DFT results

1. PdNi₇Si₈ (P-1), neutral missing Pd atom (V_Pd), Pd-rich: r2SCAN meta-GGA defect formation energy without geometry optimisation 2.59 eV, ΔM_net 0.0 μ_B